VRbCl$_3$ in P6$_3$/mmc, double counting: following, kelvin: 600 / PBEsol+DMFT at 600 K / percentage of magnetic-ion-derived states at the poorer edge of the DMFT gap E$_g$, reported as 0 if E$_g$ is zero or set by a wide band: 87 %
MnSrNa$_3$O$_5$ in P1, double counting: following, kelvin: 1200 / PBEsol+DMFT at 1200 K / percentage of magnetic-ion-derived states at the poorer edge of the DMFT gap E$_g$, reported as 0 if E$_g$ is zero or set by a wide band: 49 %
CoSrO$_2$ in Pnma, double counting: following, kelvin: 600 / PBEsol+DMFT at 600 K / percentage of magnetic-ion-derived states at the poorer edge of the DMFT gap E$_g$, reported as 0 if E$_g$ is zero or set by a wide band: 0.0 % / DMFT average long-lived local moment per Co atom: 2.8 μ_B
NiAsSe in P2$_1$3 / PBEsol+DMFT at 600 K with a fixed double counting / percentage of magnetic-ion-derived states at the poorer edge of the DMFT gap E$_g$, reported as 0 if E$_g$ is zero or set by a wide band: 0.0 %
CoZnCsF$_6$ in Imma / PBEsol+DMFT at 600 K / percentage of magnetic-ion-derived states at the poorer edge of the DMFT gap E$_g$, reported as 0 if E$_g$ is zero or set by a wide band: 13 % / DMFT average long-lived local moment per Co atom: 3.8 μ_B
MnCa$_3$O$_4$ in P2/c, double counting: following, kelvin: 600 / PBEsol+DMFT at 600 K / percentage of magnetic-ion-derived states at the poorer edge of the DMFT gap E$_g$, reported as 0 if E$_g$ is zero or set by a wide band: 19 % / DMFT average long-lived local moment per Mn atom: 4.9 μ_B
Sn$_2$Mn$_4$La in P4$_2$/mnm, double counting: fixed, kelvin: 600 / PBEsol+DMFT at 600 K with a fixed double counting / percentage of magnetic-ion-derived states at the poorer edge of the DMFT gap E$_g$, reported as 0 if E$_g$ is zero or set by a wide band: 0.0 %
VO$_2$ in Pca2$_1$, u: 7.5, double counting: following, kelvin: 600 / PBEsol+DMFT at 600 K with U = 7.5 eV / percentage of magnetic-ion-derived states at the poorer edge of the DMFT gap E$_g$, reported as 0 if E$_g$ is zero or set by a wide band: 0.0 %
epsilon-Mn$_4$N, double counting: fixed, kelvin: 600 / PBEsol+DMFT at 600 K with a fixed double counting / percentage of magnetic-ion-derived states at the poorer edge of the DMFT gap E$_g$, reported as 0 if E$_g$ is zero or set by a wide band: 0.0 %
BaLaMn2O6 in P4/mmm / PBEsol+DMFT at 600 K / percentage of magnetic-ion-derived states at the poorer edge of the DMFT gap E$_g$, reported as 0 if E$_g$ is zero or set by a wide band: 0.0 % / DMFT average long-lived local moment per Mn atom: 3.4 μ_B
Ni$_3$CoH in Pm$\bar{3}$m, double counting: fixed, kelvin: 600 / PBEsol+DMFT at 600 K with a fixed double counting / percentage of magnetic-ion-derived states at the poorer edge of the DMFT gap E$_g$, reported as 0 if E$_g$ is zero or set by a wide band: 0.0 % / DMFT average long-lived local moment per Co atom: 1.6 μ_B
Al$_8$IrFe$_4$ in I4/mmm, u: 6.6, double counting: fixed, kelvin: 600 / PBEsol+DMFT at 600 K with U = 6.6 eV and a fixed double counting / percentage of magnetic-ion-derived states at the poorer edge of the DMFT gap E$_g$, reported as 0 if E$_g$ is zero or set by a wide band: 0.0 %
RhNa$_2$O$_3$ in C2/m, double counting: following, kelvin: 600 / PBEsol+DMFT at 600 K / percentage of magnetic-ion-derived states at the poorer edge of the DMFT gap E$_g$, reported as 0 if E$_g$ is zero or set by a wide band: 0.0 %
RuMnAs in P$\bar{6}$2m / PBEsol+DMFT at 600 K with a fixed double counting / percentage of magnetic-ion-derived states at the poorer edge of the DMFT gap E$_g$, reported as 0 if E$_g$ is zero or set by a wide band: 0.0 % / DMFT average long-lived local moment per Mn atom: 3.6 μ_B
Co2Al3F15 in P2, double counting: following, kelvin: 600 / PBEsol+DMFT at 600 K / percentage of magnetic-ion-derived states at the poorer edge of the DMFT gap E$_g$, reported as 0 if E$_g$ is zero or set by a wide band: 93 %
MnMoP in Pnma, double counting: fixed, kelvin: 600 / PBEsol+DMFT at 600 K with a fixed double counting / percentage of magnetic-ion-derived states at the poorer edge of the DMFT gap E$_g$, reported as 0 if E$_g$ is zero or set by a wide band: 0.0 % / DMFT average long-lived local moment per Mn atom: 1.1 μ_B
MnCa$_3$SrO$_5$ in P2$_1$/m, double counting: following, kelvin: 600 / PBEsol+DMFT at 600 K / percentage of magnetic-ion-derived states at the poorer edge of the DMFT gap E$_g$, reported as 0 if E$_g$ is zero or set by a wide band: 2 %
Co$_2$SiO$_4$ in I$\bar{4}$2d, double counting: following, kelvin: 600 / PBEsol+DMFT at 600 K / percentage of magnetic-ion-derived states at the poorer edge of the DMFT gap E$_g$, reported as 0 if E$_g$ is zero or set by a wide band: 0.0 %
TiMnLa$_2$O$_6$ in P2$_1$/c, double counting: following, kelvin: 600 / PBEsol+DMFT at 600 K / percentage of magnetic-ion-derived states at the poorer edge of the DMFT gap E$_g$, reported as 0 if E$_g$ is zero or set by a wide band: 1 %
CoSi2O5 in Cccm, double counting: following, kelvin: 600 / PBEsol+DMFT at 600 K / percentage of magnetic-ion-derived states at the poorer edge of the DMFT gap E$_g$, reported as 0 if E$_g$ is zero or set by a wide band: 88 % / DMFT average long-lived local moment per Co atom: 2.9 μ_B
MnSr$_2$Ge$_2$O$_6$N in P$\bar{4}$2$_1$m, double counting: following, kelvin: 600 / PBEsol+DMFT at 600 K / percentage of magnetic-ion-derived states at the poorer edge of the DMFT gap E$_g$, reported as 0 if E$_g$ is zero or set by a wide band: 62 %
CoSiF$_6$ in R$\bar{3}$, double counting: following, kelvin: 1200 / PBEsol+DMFT at 1200 K / percentage of magnetic-ion-derived states at the poorer edge of the DMFT gap E$_g$, reported as 0 if E$_g$ is zero or set by a wide band: 90 %
In$_2$Ni$_5$Co in Amm2, double counting: fixed, kelvin: 600 / PBEsol+DMFT at 600 K with a fixed double counting / percentage of magnetic-ion-derived states at the poorer edge of the DMFT gap E$_g$, reported as 0 if E$_g$ is zero or set by a wide band: 0.0 %
CsFe2Zn2As3 in P4mm, double counting: following, kelvin: 600 / PBEsol+DMFT at 600 K / percentage of magnetic-ion-derived states at the poorer edge of the DMFT gap E$_g$, reported as 0 if E$_g$ is zero or set by a wide band: 0.0 %